DFT results

* FePtNi6 (Pmm2): DFT-PBE unit cell volume (8 atoms) 93.45 Å³
* IrNiCuAlGa2 (I4mm): DFT (r2SCAN) unit cell volume 309.6 Å³, number of formula units Z 4, volume per atom 12.90 Å³
* TaNbO5 (Pmc2_1): SevenNet-0+D3(BJ) (machine-learned potential) (remark: doubtful: it relaxed to a cell whose proportions differ from the given one's by over 8%) unit cell volume 234.8 Å³, number of formula units Z 2
* Ga36AsN35 (P3m1): DFT (r2SCAN) cell volume (72 atoms) 836.6 Å³
* Pd5Pt (P-62m): DFT-PBEsol unit cell volume 88.07 Å³, number of atoms in the cell 6, volume per atom 14.68 Å³
* Hf2ZrTe5Se (Cm): HSE06+D3(BJ) conventional cell volume 494.3 Å³, number of formula units Z 2, volume per atom 27.46 Å³
* K3PmSm2Se6 (C2/m): r2SCAN+rVV10 cell volume 714.5 Å³, number of atoms in the cell 24
* Sc3InSe4 (Pmm2): r2SCAN+rVV10 cell volume V (80 atoms) 1865 Å³
* Bi2VO4 (C2/c): r2SCAN+U+rVV10 unit cell volume (56 atoms) 947.0 Å³, volume per atom 16.91 Å³
* IrPt5 (P-3m1): DFT (r2SCAN) cell volume 90.60 Å³, number of formula units Z 1
* Na2HgS2 (P2_1/c): r2SCAN+rVV10 conventional cell volume 240.2 Å³, number of atoms in the cell 10
* Cu7Zn (Fm-3m): DFT (r2SCAN) unit cell volume (Z = 4) 373.4 Å³
* BaSrZrTiO6 (F-43m): DFT (r2SCAN) unit cell volume 535.8 Å³, number of formula units Z 4
* Tl (P63/mmc): OFR2 unit-cell volume 57.80 Å³, number of atoms in the cell 2
* PdBi2 (Cmce): PET-MAD-S 1.6 (machine-learned potential) unit-cell volume 311.2 Å³, number of atoms in the cell 12
* Rb4AgI2Br (P2/m): r2SCAN+rVV10 cell volume V 365.0 Å³, number of formula units Z 1
* MgZnNF (P3m1): DFT-PBEsol unit cell volume 54.24 Å³, number of formula units Z 1, volume per atom 13.56 Å³
* Y4Ga2O (I4/mmm): HSE12 unit cell volume (14 atoms) 324.1 Å³
* K3SbSe4 (I-43m): r2SCAN+rVV10 cell volume V (Z = 2) 498.6 Å³
* C4H11NO2Te (Pmn2_1): r2SCAN+D3(BJ) unit cell volume 342.2 Å³, number of atoms in the cell 38
* Mg2Hg4Se5Te (P3m1): DFT (r2SCAN) unit cell volume 354.1 Å³, number of atoms in the cell 12
* Ti2VWN2 (P4mm): DFT-PBEsol unit cell volume (6 atoms) 71.26 Å³
* Zr4PdZn (P4/mmm): hybrid DFT (HSE06) volume of the unit cell 121.3 Å³, number of atoms in the cell 6
* ilmenite-type calcium stannate: DFT-PBEsol volume of the conventional unit cell (hexagonal axes, Z = 6) 399.6 Å³, volume per atom 13.32 Å³